Simulation summary

Q: What does r²SCAN give for rhombohedral BaBiO3 [No. 148]?
A: The magnetic moment is 0.00 μB per formula unit.